DFT results

According to PBEsol+DMFT, Ti2AgAl3 (space group Cmmm) has an electronic heat capacity coefficient γ of 8.400 mJ/(mol K²).